Calculated properties

When AlN (-2.25% biaxial strain in the (0001) plane, other dimensions held) is calculated with GW (G0W0 from PBE), the theoretical band gap Eg is 6.2 eV. Measurements on unstrained AlN (2H, P63mc) find a band gap of 6.2 eV (direct).
When MgScB (P63/mmc) is calculated with r2SCAN meta-GGA, the rigidity modulus is 44 GPa and the Young's modulus is 111 GPa.
We ran r2SCAN meta-GGA on In2Rh3La (P6/mmm) and found that its crystal density is 9.36 g/cm^3, its cohesive energy of the solid is 4.74 eV atom⁻¹ and its DOS(EF) is 0.72 per eV per atom.
When RbC8 (Fddd) is calculated with r2SCAN+rVV10, the mean atomic volume is 13 Å^3/atom.
When ordered K1.5Na0.5S (P21/m) is calculated with HSEsol, the theoretical band gap Eg is 3.5 eV.
We ran r2SCAN meta-GGA on Fe3Si2O8 (P21/c) and found that its mean atomic volume is 11 Å^3/atom.
We ran PET-OMAD-S (machine-learned potential) on LiMgRhSn (F-43m) and found that its K0 is 92 GPa.
When RbSc4Se5 (R3m) is calculated with r2SCAN+rVV10, from the optical spectrum, the Drude plasma energy ħω_p is 2.80 eV.
When Ni6SiTe2 (I4mm) is calculated with r2SCAN meta-GGA, the crystal density is 8.31 g/cm^3, the E_hull (compound itself excluded from the hull) is 54 meV/atom, the cohesive energy of the solid is 4.38 eV atom⁻¹ and the DOS(EF) is 0.55 per eV per atom.
We ran r2SCAN+rVV10 on Cu6BaP2 (I4/mmm) and found that its crystal density is 6.83 g/cm^3, its E_hull (compound itself excluded from the hull) is 28 meV/atom, its cohesive energy of the solid is 4.15 eV atom⁻¹ and its DOS(EF) is 0.46 per eV per atom.
We ran PBE+D3(BJ) on SiC (P3m1) (-1.5% biaxial strain in the (0001) plane) and found that its strain-induced change in total energy is 8.692 meV/atom and its mean in-plane stress σ∥ (positive = tensile) is -8.970 GPa.
When AuInSe2 (I-42d) is calculated with r2SCAN meta-GGA, the mean atomic volume is 28 Å^3/atom.
We ran r2SCAN meta-GGA on Os2Re5B4 (R-3m) and found that its crystal density is 17.64 g/cm^3, its cohesive energy of the solid is 7.40 eV atom⁻¹ and its DOS(EF) is 0.409 per eV per atom.
We ran r2SCAN+rVV10 on CdSb7As (P3m1) and found that its magnetic moment is 0.0 μB per atom.
We ran DFT (PBE) on TaNaCl6 (R-3) and found that its crystal density is 2.96 g/cm^3, its E_hull (compound itself excluded from the hull) is 17 meV/atom and its cohesive energy of the solid is 3.74 eV atom⁻¹.
When a two-dimensional (2D) nanosheet of Sb2Se2Te (R3m) (3 layers) is calculated with HSE06 hybrid DFT, the theoretical minimum direct energy gap is 0.222 eV.
We ran r2SCAN+rVV10 on InBiGeO6 (P312) and found that its mean atomic volume is 12 Å^3/atom.
When PtYSr (Pnma) is calculated with r2SCAN meta-GGA, the ⟨ε2^inter⟩ (λ = 800–2500 nm) is 25.4, the mean absorption cross section per unit volume of a small sphere in water at wavelengths from 700 to 1350 nm is 6.7 μm² per μm³ and the mean absorption cross section per unit volume of a small sphere in water at wavelengths from 400 to 700 nm is 28.5 μm² per μm³.
We ran r2SCAN meta-GGA on CrLaSe3 (Pnma) and found that its maximum local moment m_max is 2.94 μ_B, its μ0M is 0.00 T and its FM stabilisation energy against the most favourable competing order is -2 meV per magnetic atom.
When YNaS2 (R-3m) (carriers: holes, per-atom: 0.1) is calculated with r2SCAN meta-GGA, the r2SCAN Tc for p-type doping of 0.1 holes per atom is 0.0 K, the r2SCAN superconducting transition temperature from anisotropic theory with 0.1 holes per atom is 0.0 K, the λ (r2SCAN, 0.1 holes/atom) is 0.19 and the r2SCAN ωln for hole doping of 0.1 per atom is 15.9 meV.
When Sc2S3 (Immm) (temperature: 300) is calculated with Boltzmann equation in PET-OMAD (on a structure that the potential relaxed and DFT didn't), the directionally averaged lattice contribution to the thermal conductivity at 300 K (MLFF + BTE) is 9.30 W/(m·K), the maximum directional lattice thermal conductivity κ_lat at T = 300 K (BTE with MLIP force constants) is 11.70 W/(m·K), the lattice contribution to the thermal conductivity at 300 K, minimized over direction (Boltzmann equation, ML interatomic potential) is 5.70 W/(m·K), the ratio of largest to smallest principal lattice thermal conductivity at 300 K from the phonon Boltzmann equation with a machine-learnt potential is 2.04, the direction-averaged LTC in the isotopically pure limit at 300 K (MLP-based phonon BTE) is 9.40 W/(m·K) and the average phonon linewidth as a percentage of frequency at 300 K from a BTE calculation with a machine learning potential (MLP) is 1.5 %.
We ran DFT-LDA on the (100) surface of tetragonal Pt2Si (5.9 Å film) and found that its density of states within about 0.2 eV of the Fermi energy is 0.371 states/eV per atom.
We ran HSE06 hybrid DFT on B3As2Bi (P3m1) and found that its theoretical band gap Eg is 0.8 eV.
When Y2CF2 (R-3m) is calculated with vdW-DF3-opt2, the mean atomic volume is 16 Å^3/atom.